La2NiCu2 (space group C2/m); DFT (r2SCAN); elastic shear modulus 17 GPa; Young's modulus (Y) 47 GPa
zinc-blende ZnSe (space group F-43m); r²SCAN+rVV10; elastic shear modulus 30 GPa; Young's modulus (Y) 78 GPa [measured: shear modulus = 29.1 GPa, Young's modulus = 70.97 GPa]
hexagonal lanthanum(III) phosphate; DFT (r2SCAN); elastic shear modulus 46.0 GPa; Young's modulus (Y) 119 GPa; Poisson's ratio (μ) 0.30; theoretical density 3.97 g/cm^3; incompressibility K 96.4 GPa; universal anisotropy 0.38 [measured: LaPO4 (monazite, P21/c): shear modulus = 52 GPa, Young's modulus = 133 GPa, Poisson's ratio = 0.28, density = 5.08 g/cm³ (calculated from cell), bulk modulus = 99 GPa]
LaHf2TaC2N2 (space group R-3m); DFT (r2SCAN); elastic shear modulus 165 GPa; Young's modulus (Y) 403 GPa
Ba2MgIn6 (space group P-3m1); DFT (r2SCAN); elastic shear modulus 20.2 GPa; Young's modulus (Y) 51.5 GPa; Poisson's ratio (μ) 0.27; theoretical density 6.12 g/cm^3; incompressibility K 37.8 GPa; universal anisotropy 0.19
AuCrO4 (space group P21/m); r²SCAN+U; elastic shear modulus 14.5 GPa; Young's modulus (Y) 37.3 GPa; Poisson's ratio (μ) 0.28; theoretical density 5.94 g/cm^3; incompressibility K 19.5 GPa; universal anisotropy 4.1
CoZn (space group P-6m2); DFT (r2SCAN); elastic shear modulus 61 GPa; Young's modulus (Y) 161 GPa
Sr2RuTaO6 (space group Fm-3m); DFT (r2SCAN); elastic shear modulus 78.9 GPa; Young's modulus (Y) 208 GPa; Poisson's ratio (μ) 0.32; theoretical density 7.27 g/cm^3; incompressibility K 192 GPa; universal anisotropy 0.30
Ta4NiAl (space group P4/mcc); DFT (r2SCAN); elastic shear modulus 117 GPa; Young's modulus (Y) 296 GPa; Poisson's ratio (μ) 0.26; theoretical density 13.7 g/cm^3; incompressibility K 204 GPa; universal anisotropy 0.10
MgFeSiO4 (space group Pnma); r²SCAN+U; elastic shear modulus 59.1 GPa; Young's modulus (Y) 155 GPa; Poisson's ratio (μ) 0.31; theoretical density 3.81 g/cm^3; incompressibility K 134 GPa; universal anisotropy 1.1
MgPt5Zn2 (space group I4/mmm); DFT (r2SCAN); elastic shear modulus 68.9 GPa; Young's modulus (Y) 185 GPa; Poisson's ratio (μ) 0.34; theoretical density 15.9 g/cm^3; incompressibility K 199 GPa; universal anisotropy 0.86
Nb13In3 (space group Fm-3); DFT (r2SCAN); elastic shear modulus 63 GPa; Young's modulus (Y) 168 GPa
Y3AsSe2 (space group Immm); DFT (r2SCAN); elastic shear modulus 48.1 GPa; Young's modulus (Y) 121 GPa; Poisson's ratio (μ) 0.25; theoretical density 5.71 g/cm^3; incompressibility K 81.5 GPa; universal anisotropy 1.2
NdCd6 (space group P4/mmm); DFT (r2SCAN); elastic shear modulus 24 GPa; Young's modulus (Y) 64 GPa
Sc8SnS4 (space group I4/m); DFT (r2SCAN); elastic shear modulus 37.8 GPa; Young's modulus (Y) 98.6 GPa; Poisson's ratio (μ) 0.30; theoretical density 3.76 g/cm^3; incompressibility K 83.0 GPa; universal anisotropy 1.4
Ti4C3 (space group R-3m); DFT (r2SCAN); elastic shear modulus 73.7 GPa; Young's modulus (Y) 195 GPa; Poisson's ratio (μ) 0.32; theoretical density 4.68 g/cm^3; incompressibility K 184 GPa; universal anisotropy 9.7
SrLaPd4Si4 (space group P4/mmm); DFT (r2SCAN); elastic shear modulus 53.4 GPa; Young's modulus (Y) 138 GPa; Poisson's ratio (μ) 0.30; theoretical density 6.90 g/cm^3; incompressibility K 114 GPa; universal anisotropy 0.22
CaYAlO4 (space group I4mm); DFT (r2SCAN); elastic shear modulus 116 GPa; Young's modulus (Y) 287 GPa; Poisson's ratio (μ) 0.23; theoretical density 4.67 g/cm^3; incompressibility K 180 GPa; universal anisotropy 0.07
Bi2O2(SO4) (space group C2/c); DFT (r2SCAN); elastic shear modulus 40 GPa; Young's modulus (Y) 106 GPa
PtIr2Te6 (space group C2/m); r²SCAN+rVV10; elastic shear modulus 38.1 GPa; Young's modulus (Y) 100 GPa; Poisson's ratio (μ) 0.32; theoretical density 10.1 g/cm^3; incompressibility K 84.7 GPa; universal anisotropy 1.1
Pt2As2O7 (space group Fd-3m); DFT (r2SCAN); elastic shear modulus 101 GPa; Young's modulus (Y) 261 GPa; Poisson's ratio (μ) 0.29; theoretical density 8.67 g/cm^3; incompressibility K 208 GPa; universal anisotropy 0.00
quadruple perovskite HoCu3Fe4O12; r²SCAN+U; elastic shear modulus 102 GPa; Young's modulus (Y) 264 GPa; Poisson's ratio (μ) 0.29; theoretical density 6.43 g/cm^3; incompressibility K 212 GPa; universal anisotropy 0.00
Mn2RhIr6 (space group C2/m); DFT (r2SCAN); elastic shear modulus 164 GPa; Young's modulus (Y) 411 GPa; Poisson's ratio (μ) 0.25; theoretical density 18 g/cm^3; incompressibility K 274 GPa; universal anisotropy 0.30
Au4ZnIn2Sn3 (space group P3m1); DFT (r2SCAN); elastic shear modulus 19.1 GPa; Young's modulus (Y) 53.1 GPa; Poisson's ratio (μ) 0.39; theoretical density 10.5 g/cm^3; incompressibility K 79.8 GPa